Computed values

According to r2SCAN+rVV10, Sc<sub>2</sub>TeO<sub>6</sub> (space group P321, #150) has a unit cell volume (Z = 3) of 317.2 Å³ and a volume per atom of 11.75 Å³.
At the MACE-MPA-0 (machine-learned potential) level, Ru4Cu (space group I4/m) shows a volume of the unit cell of 135.3 Å³, a number of atoms in the cell of 10 and a volume per atom of 13.53 Å³.
According to PBEsol, Zr<sub>4</sub>Pt<sub>4</sub>SiGe<sub>3</sub> (space group Pm, #6) has a conventional cell volume of 199.3 Å³ and a number of atoms in the cell of 12.
According to MS-B86bl, TiPtAl intermetallic (space group P6<sub>3</sub>/mmc, #194) has a unit cell volume (Z = 2) of 91.64 Å³.
At the PBE level, Na<sub>2</sub>AlBZrO<sub>6</sub> (space group R3m, #160) shows a cell volume (hexagonal axes) of 440.6 Å³ and a number of atoms in the cell of 33.
At the r2SCAN+U level, TiOF2 (space group P3121) shows a conventional cell volume of 166.6 Å³ and a number of formula units Z of 3.
At the MS0 level, LaOH (space group R-3m, #166) shows a conventional cell volume (hexagonal axes) of 280.5 Å³ and a number of formula units Z of 6.
According to r2SCAN, La8Ag2Zn (space group C2/m) has a volume of the conventional unit cell of 695.2 Å³ and a number of formula units Z of 2.